[r²SCAN] intermetallic Sc₂Rh₃Pd₃ (No. 47): Sc 3d PDOS per atom integrated over occupied states = 1.8, centroid of the occupied Sc 3d PDOS (E_F = 0) = -2.55 eV, Rh 4d PDOS per atom integrated over occupied states = 8.4, centroid of the occupied Rh 4d PDOS (E_F = 0) = -2.27 eV, Pd 4d PDOS per atom integrated over occupied states = 9.2, centroid of the occupied Pd 4d PDOS (E_F = 0) = -3.23 eV
[r²SCAN] alpha-quartz SiO₂ (No. 154): total-energy difference E − E_C2221 = -8.61 meV atom⁻¹
[PET-MAD-S 1.6 (machine-learned potential)] L12 AuAg3 (Pm-3m): frequency of the lowest Γ-point optical mode (negative values denote imaginary frequencies) = 90.51 cm-1
[r²SCAN + SOC] Nb6FeAs2 (P-62m): MAE per unit volume = 0.13 MJ/m³, magnetic anisotropy ΔE = 0.12 meV per magnetic atom
[r²SCAN] TaNi12Sn3 (P4/mmm): reflectance at a wavelength of 450 nm = 52 %, reflectance at a wavelength of 550 nm = 58 %, reflectance at a wavelength of 633 nm = 65 %, reflectance at a wavelength of 650 nm = 66 %
[r²SCAN] intermetallic Cu₂Ag₇ (No. 162), at 6 GPa: lattice parameter a = 4.849 Å, c lattice constant = 6.781 Å, ρ_calc = 10.61 g cm⁻³, average nearest-neighbor distance ⟨d_NN⟩ = 2.727 Å, minimum first-shell distance around Ag = 2.725 Å, distance from silver to the furthest atom in its first coordination sphere = 2.888 Å
[r²SCAN] Cu2FeSnS4 (P-42m): copper phonon band centre = 116 cm-1, iron phonon band centre = 176 cm-1, tin phonon band centre = 137 cm-1, sulfur phonon band centre = 262 cm-1
[r²SCAN+rVV10] lanthanum bismuth selenide (LaBi₃Se₆) (No. 11): atomic volume = 29 Å3/atom
[HISS+SOC] L12 TaRh3 (Pm-3m), +2.4% uniaxial strain along [001], other dimensions held (remark: without LO-TO splitting): highest optical phonon frequency at Γ = 247 cm-1
[LDA] RhAsSe (No. 198) (remark: doubtful: it includes the strain energy of another functional's geometry): formation energy = -0.6 eV per atom
[HSEsol] intermetallic NiCu₂ (No. 164): calculated E_gap = 0.0 eV
[r²SCAN] La3IrIn (Cmmm): La 5d PDOS per atom integrated over occupied states = 2.2, centroid of the occupied La 5d PDOS (E_F = 0) = -1.95 eV, La 4f PDOS per atom integrated over occupied states = 0.2, centroid of the occupied La 4f PDOS (E_F = 0) = -1.79 eV, Ir 5d PDOS per atom integrated over occupied states = 7.9, centroid of the occupied Ir 5d PDOS (E_F = 0) = -2.90 eV
[r²SCAN] Ba3CaLa2Cu6O13 (Cm): formation energy = -2.1 eV per atom
[PBE0] o-HfO₂ (No. 29), Si_Hf–Mg_Hf: E(2-/3-) - E_VBM = 5.53 eV
[r²SCAN + SOC] strontium lanthanum tantalum nitride (SrLa₂Ta₂N₆) (No. 139) (remark: The undoped crystal's own electrons and holes change the coefficient by 10 μV/K or more up to 10¹⁹ per cm³ at 600 K and up to 10²⁰ at 900 K, and the second set's often at heavier doping and lower temperature too. Those values, of which some even have their sign reversed, hang on the gap, and on giving electrons and holes the same relaxation time. r2SCAN usually makes a gap too narrow. HSE06 gives these bands a gap of 0.84 eV): σ_a/τ (undoped, 300 K) = 0.0062 ×10¹⁸ per Ω m s, σ_a/τ (undoped, 600 K) = 0.46 ×10¹⁸ per Ω m s, σ_a/τ (undoped, 900 K) = 2.4 ×10¹⁸ per Ω m s, σ_cc/τ at zero doping and T = 300 K = 2.2e-05 ×10¹⁸ per Ω m s, σ_cc/τ at zero doping and T = 600 K = 0.0029 ×10¹⁸ per Ω m s, σ_cc/τ at zero doping and T = 900 K = 0.023 ×10¹⁸ per Ω m s
[r²SCAN+U and HSE06] barium zirconium vanadium oxide (Ba₃Zr₂VO₉) (No. 12): strongest IR peak position = 202 cm-1, band strength A of the most intense IR absorption = 3901 km/mol, summed IR intensity ΣI_IR = 23154 km/mol, highest LO frequency of the IR-active modes = 791 cm-1
[r²SCAN with HSE06 band edges] CaMgSi2O6 (C2/c), Ca on Mg's site: free-to-bound emission linewidth at 300 K (electron capture in charge state +1) = 0.80 eV
[PBEsol] intermetallic Ag₄Ni₄Bi (No. 139) (remark: without LO-TO splitting): highest optical phonon frequency at Γ = 222 cm-1
[r²SCAN] Sr4GaTaO8 (Cmmm), at 300 K: κ_L,a = 3.9 W/mK, b-axis lattice thermal conductivity = 2.8 W/mK, phonon thermal conductivity parallel to c = 3.5 W/mK
[r²SCAN with HSE06 band edges] YAg on 6H-SiC(0001) (remark: this method failed its lab check): electron barrier height = 0.99 eV, hole barrier height = 1.92 eV
[r²SCAN shifted to the HSE06 gap] PbEr2S4 (Pnma): refractive index along the a axis at 589 nm = 2.79, refractive index n_b at 589 nm = 2.82, real part of the refractive index for E ∥ c at 589 nm = 2.80
[r²SCAN] LiNi₄Ga₃Rh₄O₁₆ (No. 115) (remark: the magnetic order is undecided): largest site-resolved magnetic moment = 1.46 Bohr magnetons, magnetisation μ_0M = 0.24 T, unsigned degree of spin polarisation at E_F = 100 %, energy gain of the FM state over the most stable alternative spin configuration = 2 meV per magnetic atom
[r²SCAN] Ca2NiZn3Ge4 (P-4m2): imaginary dielectric function ε_2 (interband only) at 0.5 eV = 46, imaginary dielectric function ε_2 (interband only) at 0.75 eV = 34, imaginary dielectric function ε_2 (interband only) at 1 eV = 28, imaginary dielectric function ε_2 (interband only) at 1.25 eV = 20, imaginary dielectric function ε_2 (interband only) at 1.5 eV = 12, imaginary dielectric function ε_2 (interband only) at 2 eV = 14
[r²SCAN + SOC] Cs2SO4 (Pnma): band gap E_g including spin-orbit coupling (r2SCAN) = 6.04 eV
[r²SCAN] Ba2InIrO6 (Fm-3m): Ir local moment = 0.82 Bohr magnetons, O local moment = 0.13 Bohr magnetons
[r²SCAN] intermetallic Y₂NiSn (No. 11): bulk modulus B = 75 GPa
[Meep, on r²SCAN] holmium zinc selenide (Ho₆ZnSe₄) (No. 63): extinction ratio of the wire grid at 365 nm = 12.7 dB, optical transmission through the wire-grid polarizer (WGP) at 365 nm = 64 %
[r²SCAN] intermetallic Sr₂IrGa₃ (No. 194): distance between nearest gallium atoms = 2.67 Å, shortest Ir–Ga distance = 2.68 Å, shortest Sr–Ga distance = 3.18 Å
[HSE06] strontium aluminum oxide (SrAl₄O₇) (No. 15), Ag_Sr, 1 in 4: calculated largest eigenvalue gap in the neighborhood of the Fermi level = 3.636 eV, calculated HOMO-LUMO gap = 1.674 eV, net spin magnetisation per cell = 1 Bohr magnetons, highest spin moment of any atom = 0.525 Bohr magnetons; vs measured: SrAl4O7 (C2/c): optical gap 5.11 eV (powder, doped with 15% Dy3+, combustion synthesis, UV absorption)
[r²SCAN+U] BiNiSbO₆ (No. 102): bulk modulus B = 174 GPa
[HSE06] C₁₅H₉NO₄ (No. 2): calculated E_gap = 2.3 eV
[r²SCAN+rVV10] barium silver gold antimonide (Ba₂AgAu₃Sb₄) (No. 115): CIELAB lightness = 73, CIELAB a* = 0.00, CIELAB b* = -4, metric chroma C*_ab = 4